First-principles data

Nb3Ag (P4/mmm) was studied in r2SCAN+rVV10, where its formation energy equals 0.2 eV/atom.
Within r2SCAN+U, CuCoP2O7 (P1) is found to have a largest spin moment within a sphere of 2.57 μB.
Within r²SCAN, Ca3Ni3Ge (Cmcm) is found to have a mean Bader charge (Ca) of 1.28 e, a mean Bader charge (Ni) of -1.01 e and a mean Bader charge (Ge) of -0.81 e.
Sb(01-15) on a Ru2Si(001) substrate, coincidence cell 3 was studied in r2SCAN+rVV10, where its work of separation equals 2.03 J/m², its shortest distance across equals 2.54 Å and its contact potential equals -0.539 eV.
Within r²SCAN, LiPSeS2 (C2/m) is found to have a hole mass (at 5° from the normal to the ab plane) of 0.70 m_e, a hole mass (along b) of 1.0 m_e and a hole mass (at 5° from a) of 2.4 m_e.
Within r2SCAN+rVV10, BaGeTe3 (C2/m) is found to have a band centre from the valence band top (filled shells, Te 5s) of -10.53 eV, an electrons per atom (filled shells, Te 5p) of 4.6 and a band centre from the valence band top (filled shells, Te 5p) of -1.98 eV.
LaMg2(100) on a Ba3In2O6(001) substrate was studied in r2SCAN+rVV10 (remark: this method failed a lab check: work of separation), where its work of separation equals 1.76 J/m².
Within dielectric-dependent PBE0, the a-Mg0.5Nd0.5O0.91N0.23/GaSb insulator-semiconductor interface (remark: a learned potential made the glass; this method failed its lab check; 4f levels left out) is found to have a theoretical insulator gap of 3.464 eV.
Within r²SCAN, S on As's site next to a vacancy of As in zinc-blende GaAs (F-43m) (remark: the host may rearrange around S_As–v_As(0); S_As–v_As can rearrange into a lower defect) is found to have a metastable transition level above valence band (+1/0) of 0.18 eV.
Within r²SCAN, Cu2HgGeTeS3 (Cm) is found to have a hole mass (along b) of 0.47 m_e, a hole mass (at 7° from the normal to the ab plane) of 1.0 m_e and a hole mass (at 7° from a) of 2.1 m_e.
N-type conduction in YAgSn2Se4 (P2/m) was studied in HSE06 + spin-orbit coupling, where its Seebeck coefficient at 900 K (doping 1e+18 per cm³) equals -448 μV/K, its Seebeck coefficient at 900 K (doping 1e+19 per cm³) equals -475 μV/K, its Seebeck coefficient at 900 K (doping 1e+20 per cm³) equals -292 μV/K and its Seebeck coefficient at 900 K (doping 1e+21 per cm³) equals -136 μV/K.
Ta4AlC3 (P6_3/mmc) was studied in r²SCAN, where its states at the Fermi level equals 0.24 per eV per atom.
ZnAuSb (P6_3mc) was studied in r²SCAN, where its theoretical band gap equals 0.0 eV.
Within r²SCAN, BaAu3Sn (I4mm) is found to have a width of hyperbolic range of 0.00 eV and a mean interband ε2 from 800 to 2500 nm of 37.
Valence-band holes in Ca2ZnMoO6 (P2_1/c) was studied in HSE06 + spin-orbit coupling, where its Seebeck coefficient at 600 K (doping 1e+18 per cm³) equals 845 μV/K, its Seebeck coefficient at 600 K (doping 1e+19 per cm³) equals 647 μV/K, its Seebeck coefficient at 600 K (doping 1e+20 per cm³) equals 449 μV/K and its Seebeck coefficient at 600 K (doping 1e+21 per cm³) equals 253 μV/K.
Within HSE03, CoPd2 (C2/m) is found to have a density of states within about 0.2 eV of the Fermi level of 0.320 states/eV per atom, a spin polarisation near the Fermi level of -35.25 % and a largest spin moment on one atom of 2.424 μB.
Within r2SCAN+U, FeGeF6 (P-1) is found to have a bulk modulus of 32 GPa.
Within HSE, SrHBr (P4/nmm) is found to have a theoretical least direct gap of 4.79 eV.
Within r²SCAN, Y2CoB10 (Pbam) is found to have a reflectance (450 nm) of 39 %, a reflectance (550 nm) of 38 %, a reflectance (633 nm) of 38 % and a reflectance (650 nm) of 38 %.
TiZrInGa (P4mm) was studied in r²SCAN, where its resistivity from phonons at 300 K (in the basal plane) equals 15.14 μΩ cm, its resistivity from phonons at 300 K (along c) equals 57.71 μΩ cm, its electron-phonon coupling constant λ equals 0.280 and its electrons' mean free path at 300 K equals 7.297 nm.
Within r2SCAN+rVV10 shifted to the HSE06 gap, C12H12AgN3O3S (P-1) is found to have an onset of direct absorption at 1 per μm of 4.18 eV, a theoretical onset above band gap of 0.03 eV, an onset of direct absorption at 10 per μm of 5.21 eV, a direct absorption at 589 nm of 0.00 per μm and an efficiency of an ideal solar cell 0.5 μm thick by direct absorption of 0.0 %.
Within r²SCAN, Sr2Pd3CuGe4 (P-4m2) is found to have an absorption of a small sphere in water (400 to 700 nm) of 36 μm²/μm³ and an absorption of a small sphere in water (700 to 1350 nm) of 4.5 μm²/μm³.
amorphous Hf0.58La0.23Si0.14Al0.05O0.74N0.74 was studied in r2SCAN+rVV10 (remark: a learned potential made the glass; this method failed its lab check; its conductivities tend to be low), where its Allen-Feldman thermal conductivity (100 K) equals 0.363 W/(m K), its Allen-Feldman thermal conductivity (150 K) equals 0.485 W/(m K), its Allen-Feldman thermal conductivity (200 K) equals 0.579 W/(m K), its Allen-Feldman thermal conductivity (250 K) equals 0.649 W/(m K), its Allen-Feldman thermal conductivity (400 K) equals 0.764 W/(m K) and its Allen-Feldman thermal conductivity (500 K) equals 0.801 W/(m K).
Vac_Ga⁰ in Ga2S3 (Imm2) (Ga-rich regime) was studied in r²SCAN, where its unrelaxed formation energy equals 5.12 eV.
MgLa2ZrO6 (R-3) was studied in HSE06+BSE (remark: doubtful), where its binding energy of the lowest direct exciton equals 0.696 eV, its energy of the lowest bright exciton equals 5.511 eV and its refractive index at 589 nm with excitons equals 2.154.
A (001) slab of CrO(OH) (Pmn2_1) was studied in r2SCAN+U, where its surface energy equals 1.3 J/m2.
AgGaO(SO4) (C2/c) was studied in r²SCAN, where its elastic constant (C46) equals 1.6 GPa.
Within HSE, Li5MnO4 (P-1) is found to have a sizes of the largest moments within atomic spheres (Mn) of 3.31 μB.
Within r²SCAN, LaZr5 (P-6m2) is found to have a width of hyperbolic range of 0.00 eV and a mean interband ε2 from 800 to 2500 nm of 60.
Within PET-OMat-S (machine-learned potential), Al2Sn2Se3S (Fmm2) (-4.5% uniaxial strain along [010], other dimensions held) is found to have an energy relative to the unstrained cell of 9.857 meV/atom and a uniaxial stress, positive in tension of -2.790 GPa.
Within r²SCAN, amorphous Si83La17 oxide (remark: a learned potential made the glass) is found to have a static dielectric constant of 6.245.
Within r²SCAN, NiPdAl (P4/nmm) is found to have a theoretical band gap of 0.0 eV.